Crystal & Symmetry & System & Functional & Remark & Result \\
\hline
Ta-Ni-Ir compound Ta$_2$Ni$_2$Ir & P4/mbm & - & r2SCAN & - & shear modulus G 134 GPa; modulus of elasticity 346 GPa; Poisson's ratio ν 0.29; crystal density 16 g/cm3; bulk modulus 273 GPa; A^U 0.04 \\
diplatinum silicide (100) deposited on monoclinic zirconia(111) & - & - & r²SCAN+rVV10 & this method failed a lab check: work of separation & interfacial work of separation 1.47 J/m² \\
Co-Ir compound CoIr$_2$ & Immm & - & r2SCAN & - & worst-axis ρ$_{0λ}$ 6.55 ×10⁻¹⁶ Ω m²; charge-current spin polarization P$_j$ -16 % \\
amorphous Hf75Si9Zr9Ta7 oxide & - & - & r²SCAN+rVV10 & a learned potential made the glass & mean Born charge of Hf 5.03 e; mean Born charge of O -2.44 e; mean Born charge of Si 3.66 e; mean Born charge of Ta 5.96 e; mean Born charge of Zr 5.07 e \\
Li2Mg2SiTe & R-3m & - & r2SCAN & - & ΔH$_f$ -0.6 eV per atom \\
Ba-Mg-Ag compound Ba$_5$Mg$_4$Ag$_4$ & I4/m & - & r2SCAN & - & mean Bader atomic volume of barium 35.3 Å³; mean Bader atomic volume of magnesium 15.9 Å³; mean Bader atomic volume of silver 46.2 Å³ \\
KInS2 & C2/c & on the r2SCAN+rVV10 structure & DD-RSH-CAM with spin-orbit coupling & - & calculated band gap E$_g$ 4.2 eV \\
CuAlGeS$_4$ & I$\bar{4}$ & - & r2SCAN & - & C16 0.4 GPa \\
magnesium(10$\bar{1}$0) deposited on TiAlN$_2$(001) [rock salt (100)] & - & - & r²SCAN+rVV10 & - & interfacial work of separation 1.21 J/m²; minimum distance across the interface d$_{min}$ 2.30 angstrom; Φ(Mg) − Φ(TiAlN$_2$) 2.03 eV \\
NiPSe$_3$ & C2/m & sheet, 1 layer thick & HSE06 & not the ground state & largest on-site spin moment 1.463 Bohr magnetons \\
Na$_2$CuP (sodium copper phosphide) & Cmcm & at 300 kelvin & r2SCAN & - & third-order anharmonic force in classically sampled thermal configurations as a percent of the harmonic force 24; percent of heat-carrying phonon scattering due to four-phonon processes 12; percentage contribution of tunneling to thermal conductivity 7 \\
SnNi$_{5}$Nd & P6$_{3}$/mmc & - & r2SCAN & - & mean Bader atomic volume of neodymium 17.4 Å³; mean Bader atomic volume of nickel 13.0 Å³; mean Bader atomic volume of tin 19.0 Å³ \\
melt-quenched amorphous Sb$_{36}$Te$_{34}$Ge$_{30}$ & - & - & r²SCAN+rVV10 & a learned potential made the glass & isochoric specific heat capacity from harmonic phonons at 500 K 0.226 kJ/(kg K); isochoric specific heat capacity from harmonic phonons at 600 K 0.227 kJ/(kg K) \\
Pr$_4$Ga$_2$O$_9$ (praseodymium gallium oxide) & P2$_1$/c & Ga$_{\mathrm{Pr}}$ center, crystallographic site 4e, x/a = 0.17, y/b = 0.62, z/c = 0.57 & HSE06 & 4f levels left out & (3+/2+) charge transition level above the VBM 0.93 eV; (3+/2+) charge transition level below the CBM 4.22 eV; (2+/0) charge transition level above the VBM 1.33 eV; (2+/0) charge transition level below the CBM 3.82 eV; (0/2−) charge transition level above the VBM 3.99 eV; (0/2−) charge transition level below the CBM 1.16 eV \\
SnN$_2$O$_6$ & P2$_1$ & - & r²SCAN+rVV10 & - & calculated band gap E$_g$ 1.8 eV \\
trirutile-type MgBi$_2$O$_6$ & - & Cr$_{\mathrm{Mg}}$ center, 1 out of 4 & SCAN & doubtful: the moment doesn't fit the electron count, so bands are partly filled on this k-mesh & net spin magnetic moment per cell 3.07 Bohr magnetons; largest on-site spin moment 2.763 Bohr magnetons \\